First-principles data

Crystal	Case	Functional	r2SCAN work of adhesion to Mg(0001) [J m⁻²]	r2SCAN wetting ratio with Mg(0001)
stage-1 LiC6	partner: Mg(0001)	r2SCAN	0.97	0.79